M06-SX gives Ac₂SeTeF₂ in P3̄m1 a conventional cell volume (Z = 1) of 150.7 Å³ and a volume per atom of 25.11 Å³.
r²SCAN predicts that TaNb₂ in I4/mmm has a unit cell volume (Z = 2) of 108.2 Å³ and a volume per atom of 18.03 Å³.